1. triclinic C₄H₆N₂O₇SSr (P1̄): r2SCAN+rVV10 elastic modulus c44 6.3 GPa, elastic modulus c55 8.8 GPa, elastic modulus c66 6.5 GPa, elastic modulus c14 -2.6 GPa, elastic modulus c15 -1.7 GPa, elastic modulus c16 3.1 GPa
2. orthorhombic Hf₂Ni₃Si₄ (Cmce): r2SCAN meta-GGA elastic modulus c11 310 GPa, elastic modulus c12 112 GPa, elastic modulus c13 126 GPa, elastic modulus c22 354 GPa, elastic modulus c23 117 GPa, elastic modulus c33 361 GPa
3. tetragonal NbVAl₂ (P4/mmm): r2SCAN meta-GGA elastic modulus c11 176 GPa, elastic modulus c12 157 GPa, elastic modulus c13 91.9 GPa, elastic modulus c33 257 GPa, elastic modulus c44 123 GPa, elastic modulus c66 139 GPa
4. monoclinic InRuF₆ (C2/m): r2SCAN+rVV10 elastic modulus c46 5.7 GPa
5. orthorhombic CuSbSe (Pnma): r2SCAN meta-GGA elastic modulus c44 30.7 GPa, elastic modulus c55 35.2 GPa, elastic modulus c66 13.6 GPa
6. Zr3Pd4Si4 (Immm): r2SCAN meta-GGA elastic modulus c11 275 GPa, elastic modulus c12 129 GPa, elastic modulus c13 114 GPa, elastic modulus c22 280 GPa, elastic modulus c23 104 GPa, elastic modulus c33 322 GPa
7. hexagonal ScNi₃Si₂ (P6/mmm): r2SCAN meta-GGA elastic modulus c11 286 GPa, elastic modulus c12 95.4 GPa, elastic modulus c13 114 GPa, elastic modulus c33 396 GPa, elastic modulus c44 98.9 GPa
8. monoclinic C₃H₅ClN₂O (P2₁/c): r2SCAN+rVV10 elastic modulus c46 1.0 GPa
9. monoclinic La₂B₅ (C2/c): r2SCAN meta-GGA elastic modulus c44 88.6 GPa, elastic modulus c55 90.4 GPa, elastic modulus c66 33.4 GPa, elastic modulus c15 59.5 GPa, elastic modulus c25 -5.0 GPa, elastic modulus c35 -29.5 GPa
10. C6H12CaN4O9S2 (P-1): r2SCAN+rVV10 elastic modulus c44 8.5 GPa, elastic modulus c55 5.5 GPa, elastic modulus c66 23.8 GPa, elastic modulus c14 -2.0 GPa, elastic modulus c15 -2.8 GPa, elastic modulus c16 0.7 GPa
11. tetragonal V₂CrB₂ (P4/mbm): r2SCAN meta-GGA elastic modulus c11 590 GPa, elastic modulus c12 96.7 GPa, elastic modulus c13 127 GPa, elastic modulus c33 499 GPa, elastic modulus c44 250 GPa, elastic modulus c66 217 GPa
12. monoclinic Ti₄Rh₂In₅ (P2/m): r2SCAN meta-GGA elastic modulus c44 63.0 GPa, elastic modulus c55 45.3 GPa, elastic modulus c66 64.7 GPa, elastic modulus c15 -17.6 GPa, elastic modulus c35 1.0 GPa